formula  space group  functional  remark  result
cubic GeHf5N8  F-43m  PET-OMAD-S (machine-learned potential)  -  volume of the unit cell 699.8 Å³; number of formula units Z 4
CoSn  P4/nmm  r²SCAN  -  volume of the unit cell (Z = 2) 74.76 Å³
tetragonal MnCuNi2Al4  P4/mmm  MACE-MPA-0 (machine-learned potential)  -  volume of the unit cell (8 atoms) 100.5 Å³
monoclinic GaAlP2  Cm  SevenNet-l3i5 (machine-learned potential)  -  volume of the unit cell 498.9 Å³; number of formula units Z 6; volume per atom 20.79 Å³
BaMn9Sn4  I4/mcm  GGA-PBE  -  volume of the unit cell (56 atoms) 990.1 Å³; volume per atom 17.68 Å³
NiAg  Pmma  MACE-MPA-0 (machine-learned potential)  -  volume of the unit cell (Z = 2) 57.82 Å³; volume per atom 14.46 Å³
tetragonal niobium monoarsenide (NbAs)  I4_1md  PET-OMat-S (machine-learned potential)  -  volume of the unit cell (Z = 4) 143.0 Å³
Mn2Fe2N  Pmma  GGA-PBEsol  doubtful  volume of the unit cell 99.72 Å³; number of formula units Z 2
FePt2Ni  P4/mmm  PET-OMat-S (machine-learned potential)  -  volume of the unit cell 54.55 Å³; number of atoms in the cell 4
Sr2PbO4-type dicadmium stannate  -  MACE-MPA-0 (machine-learned potential)  -  volume of the unit cell 184.8 Å³; number of atoms in the cell 14
tetragonal TaV4Mn5  P4/mmm  r²SCAN  -  volume of the unit cell 136.3 Å³; number of formula units Z 1
Ca2SeTe  R3m  PET-OMAD-S (machine-learned potential)  -  volume of the unit cell (hexagonal axes, 12 atoms) 341.0 Å³